First-principles data

[r2SCAN+rVV10] RbSc4Se5 (space group P-6m2): transparency bandwidth above the lowest plasmon energy = 0.00 eV, width of the photon-energy range with indefinite permittivity = 0.18 eV, CIELAB chroma = 15, perceptual lightness L* = 44, redness (a*) = 12, CIELAB b* = -8
[r2SCAN] MgScS2 (space group R-3m): transparency bandwidth above the lowest plasmon energy = 0.00 eV, width of the photon-energy range with indefinite permittivity = 0.64 eV, CIELAB chroma = 14, perceptual lightness L* = 39, redness (a*) = 11, CIELAB b* = -8
[r2SCAN+rVV10] NaYI3 (space group P-6c2): transparency bandwidth above the lowest plasmon energy = 3.00 eV, width of the photon-energy range with indefinite permittivity = 1.09 eV, CIELAB chroma = 4, perceptual lightness L* = 37, redness (a*) = 1, CIELAB b* = -4
[r2SCAN] LiPd3Al6 (space group P-3m1): transparency bandwidth above the lowest plasmon energy = 0.00 eV, width of the photon-energy range with indefinite permittivity = 0.00 eV, CIELAB chroma = 56, perceptual lightness L* = 89, redness (a*) = 0.00, CIELAB b* = 56
[r2SCAN] LuSeS (space group P4/nmm): transparency bandwidth above the lowest plasmon energy = 0.00 eV, width of the photon-energy range with indefinite permittivity = 2.10 eV, CIELAB chroma = 49, perceptual lightness L* = 79, redness (a*) = 0.00, CIELAB b* = 49
[r2SCAN+rVV10] NbSeS (space group P6_3mc): transparency bandwidth above the lowest plasmon energy = 0.54 eV, width of the photon-energy range with indefinite permittivity = 0.07 eV, CIELAB chroma = 6, perceptual lightness L* = 64, redness (a*) = 1, CIELAB b* = -6
[r2SCAN+rVV10] CaY2Te3 (space group Immm): transparency bandwidth above the lowest plasmon energy = 0.00 eV, width of the photon-energy range with indefinite permittivity = 0.00 eV, CIELAB chroma = 17, perceptual lightness L* = 39, redness (a*) = 11, CIELAB b* = -13
[r2SCAN] Hf3ZrCN3 (space group Pm-3m): transparency bandwidth above the lowest plasmon energy = 0.00 eV, width of the photon-energy range with indefinite permittivity = 0.00 eV, CIELAB chroma = 43, perceptual lightness L* = 92, redness (a*) = -12, CIELAB b* = 41
[r2SCAN+rVV10] KCuTe2 (space group I4/mmm): transparency bandwidth above the lowest plasmon energy = 0.45 eV, width of the photon-energy range with indefinite permittivity = 2.37 eV, CIELAB chroma = 25, perceptual lightness L* = 75, redness (a*) = -5, CIELAB b* = 25
[r2SCAN+rVV10] Sr2NbO4 (space group I4/mmm): transparency bandwidth above the lowest plasmon energy = 2.60 eV, width of the photon-energy range with indefinite permittivity = 0.55 eV, CIELAB chroma = 5, perceptual lightness L* = 31, redness (a*) = -3, CIELAB b* = -4
[r2SCAN+rVV10] YZrNbN3 (space group P3m1): transparency bandwidth above the lowest plasmon energy = 0.00 eV, width of the photon-energy range with indefinite permittivity = 0.43 eV, CIELAB chroma = 12, perceptual lightness L* = 86, redness (a*) = -1, CIELAB b* = 12
[r2SCAN] BaNb5O8 (space group P4/m): transparency bandwidth above the lowest plasmon energy = 0.00 eV, width of the photon-energy range with indefinite permittivity = 0.00 eV, CIELAB chroma = 1, perceptual lightness L* = 69, redness (a*) = 0.00, CIELAB b* = 1
[r2SCAN+rVV10] LiInI (space group Cmcm): transparency bandwidth above the lowest plasmon energy = 1.05 eV, width of the photon-energy range with indefinite permittivity = 1.64 eV, CIELAB chroma = 7, perceptual lightness L* = 78, redness (a*) = -7, CIELAB b* = 1
[r2SCAN+rVV10] Sr8Cu3In4N5 (space group Immm): transparency bandwidth above the lowest plasmon energy = 0.00 eV, width of the photon-energy range with indefinite permittivity = 0.63 eV, CIELAB chroma = 2, perceptual lightness L* = 71, redness (a*) = 1, CIELAB b* = -1
[r2SCAN+rVV10] BeTi3N4 (space group R3m): transparency bandwidth above the lowest plasmon energy = 0.00 eV, width of the photon-energy range with indefinite permittivity = 0.78 eV, CIELAB chroma = 12, perceptual lightness L* = 57, redness (a*) = 12, CIELAB b* = 2
[r2SCAN+rVV10] Ag2BeCl6 (space group C222): transparency bandwidth above the lowest plasmon energy = 2.29 eV, width of the photon-energy range with indefinite permittivity = 2.32 eV, CIELAB chroma = 24, perceptual lightness L* = 69, redness (a*) = -7, CIELAB b* = 23
[r2SCAN+rVV10] Hg4BClF3 (space group Pm): transparency bandwidth above the lowest plasmon energy = 1.28 eV, width of the photon-energy range with indefinite permittivity = 4.12 eV, CIELAB chroma = 1, perceptual lightness L* = 73, redness (a*) = -1, CIELAB b* = 0.00
[r2SCAN] SrPdGa (space group Pnma): transparency bandwidth above the lowest plasmon energy = 6.96 eV, width of the photon-energy range with indefinite permittivity = 0.00 eV, perceptual lightness L* = 80, minimum plasma energy over polarizations = 3.04 eV
[r2SCAN+rVV10] BaCuSi (space group P6_3/mmc): transparency bandwidth above the lowest plasmon energy = 0.00 eV, width of the photon-energy range with indefinite permittivity = 0.00 eV, CIELAB chroma = 35, perceptual lightness L* = 81, redness (a*) = -9, CIELAB b* = 34
[r2SCAN] LiAuBi (space group F-43m): transparency bandwidth above the lowest plasmon energy = 0.00 eV, width of the photon-energy range with indefinite permittivity = 0.00 eV, CIELAB chroma = 17, perceptual lightness L* = 71, redness (a*) = 3, CIELAB b* = 17
[r2SCAN] Li2CuSi (space group F-43m): transparency bandwidth above the lowest plasmon energy = 0.66 eV, width of the photon-energy range with indefinite permittivity = 0.00 eV, CIELAB chroma = 78, perceptual lightness L* = 83, redness (a*) = 12, CIELAB b* = 77
[r2SCAN] TlMoO3 (space group Pm-3m): transparency bandwidth above the lowest plasmon energy = 0.00 eV, width of the photon-energy range with indefinite permittivity = 0.00 eV, CIELAB chroma = 31, perceptual lightness L* = 60, redness (a*) = -3, CIELAB b* = 31
[r2SCAN] Li3MgPd2Ge2 (space group R3m): transparency bandwidth above the lowest plasmon energy = 0.00 eV, width of the photon-energy range with indefinite permittivity = 0.00 eV, CIELAB chroma = 75, perceptual lightness L* = 86, redness (a*) = 1, CIELAB b* = 75
[r2SCAN] B2 ZrPt: transparency bandwidth above the lowest plasmon energy = 0.00 eV, width of the photon-energy range with indefinite permittivity = 0.00 eV, CIELAB chroma = 45, perceptual lightness L* = 83, redness (a*) = -5, CIELAB b* = 45
[r2SCAN] Li3MgPt2Ge2 (space group R3m): transparency bandwidth above the lowest plasmon energy = 0.00 eV, width of the photon-energy range with indefinite permittivity = 0.00 eV, CIELAB chroma = 63, perceptual lightness L* = 84, redness (a*) = 2, CIELAB b* = 63
[r2SCAN] SrPo6Te2 (space group P4/nmm): transparency bandwidth above the lowest plasmon energy = 0.00 eV, width of the photon-energy range with indefinite permittivity = 0.63 eV, CIELAB chroma = 5, perceptual lightness L* = 95, redness (a*) = 1, CIELAB b* = -4
[r2SCAN+rVV10] LuHCl (space group R-3m): transparency bandwidth above the lowest plasmon energy = 1.77 eV, width of the photon-energy range with indefinite permittivity = 0.30 eV, CIELAB chroma = 5, perceptual lightness L* = 60, redness (a*) = -5, CIELAB b* = -2
[r2SCAN] NaCu4S4 (space group P-3m1): transparency bandwidth above the lowest plasmon energy = 0.63 eV, width of the photon-energy range with indefinite permittivity = 0.67 eV, CIELAB chroma = 13, perceptual lightness L* = 50, redness (a*) = -4, CIELAB b* = -12
[r2SCAN+rVV10] KYI3 (space group P63/m): transparency bandwidth above the lowest plasmon energy = 2.97 eV, width of the photon-energy range with indefinite permittivity = 1.28 eV, CIELAB chroma = 2, perceptual lightness L* = 37, redness (a*) = 1, CIELAB b* = -2
[r2SCAN] ZnSe (space group Fm-3m): transparency bandwidth above the lowest plasmon energy = 1.60 eV, width of the photon-energy range with indefinite permittivity = 0.00 eV, CIELAB chroma = 6, perceptual lightness L* = 65, redness (a*) = -3, CIELAB b* = -5
[r2SCAN+rVV10] NaBe2As2 (space group P-3m1): transparency bandwidth above the lowest plasmon energy = 0.00 eV, width of the photon-energy range with indefinite permittivity = 0.62 eV, CIELAB chroma = 42, perceptual lightness L* = 70, redness (a*) = 16, CIELAB b* = 39
[r2SCAN] SrPb2AuO6 (space group Cmmm): transparency bandwidth above the lowest plasmon energy = 0.86 eV, width of the photon-energy range with indefinite permittivity = 0.65 eV, CIELAB chroma = 5, perceptual lightness L* = 51, redness (a*) = 3, CIELAB b* = -5